DFT results

1. RbBiS2 (P6_3/mmc): r²SCAN net magnetization 0.00 μ_B/atom
2. NpGa6 (I4/mcm): r²SCAN net magnetization 0.00 μ_B/atom
3. K2MnWO6 (Fm-3m): r²SCAN net magnetization 0.00 μ_B/atom
4. Sr6HgRe12O48 (P222): r²SCAN net magnetization 0.00 μ_B/atom
5. Na2In (Cmcm): r²SCAN+rVV10 net magnetization 0.00 μ_B/atom
6. HfTi2Os3 (P4/mmm): r²SCAN net magnetization 0.00 μ_B/atom
7. LaAg2AlS4 (I-42m): r²SCAN net magnetization 0.00 μ_B/atom
8. KMnI4 (Fdd2): PBE net magnetization 0.67 μ_B/atom